Simulation summary

| Crystal | Symmetry | Method | Remark | Result |
|---|---|---|---|---|
| Hf5ZrAuSn | Pmm2 | DFT-r2SCAN | - | conventional cell volume 167.4 Å³; number of formula units Z 1; volume per atom 20.92 Å³ |
| Ti4W2C3P3 | C2/c | DFT-r2SCAN | - | conventional cell volume (Z = 4) 598.6 Å³ |
| wolfram (W) | - | DFT (LDA) | - | conventional cell volume 30.74 Å³; number of atoms in the cell 2 |
| Cs3Bi2Ta3O12 | R-3m | r²SCAN+rVV10 | - | conventional cell volume (hexagonal axes, Z = 3) 1206 Å³ |
| GaAl₂As₃ | P6₃mc | DFT-PBEsol | - | conventional cell volume (12 atoms) 273.4 Å³ |
| caesium silver indium chloride double perovskite | Fm3̄m | PET-MAD-S 1.6+D3(BJ) (machine-learned potential) | - | conventional cell volume 1142 Å³; number of atoms in the cell 40; volume per atom 28.55 Å³ |
| Mn2Ga2Se5 | P-3m1 | rVV10 | not the ground state | conventional cell volume (9 atoms) 213.1 Å³ |
| MnCu₅ | Cmmm | PET-OMat-S (machine-learned potential) | - | conventional cell volume (12 atoms) 146.4 Å³ |
| MgInCl₃ | R3m | r²SCAN+rVV10 | - | conventional cell volume (hexagonal axes) 362.4 Å³; number of formula units Z 3 |
| SrCaTe₂ | P4/mmm | PBEsol+D3(BJ) | - | conventional cell volume 130.1 Å³; number of formula units Z 1; volume per atom 32.53 Å³ |
| Sr2CuSO2 | Immm | MACE-MPA-0 (machine-learned potential) | - | conventional cell volume (Z = 2) 220.7 Å³ |
| Sn₃SiGe₄ | P4̄3m | DFT (LDA) | - | conventional cell volume 206.3 Å³; number of formula units Z 1; volume per atom 25.79 Å³ |
| gamma-selenious anhydride | - | r²SCAN+D3(BJ) | - | conventional cell volume (24 atoms) 339.0 Å³ |
| HgN2I2 | C2/m | r²SCAN+rVV10 | - | conventional cell volume 311.0 Å³; number of atoms in the cell 10; volume per atom 31.10 Å³ |
| Sc₂SeS | R3m | DFT-PBEsol | - | conventional cell volume (hexagonal axes) 219.8 Å³; number of atoms in the cell 12 |
| VWMo2Si8 | P4/mmm | DFT-PBEsol | - | conventional cell volume (12 atoms) 157.3 Å³ |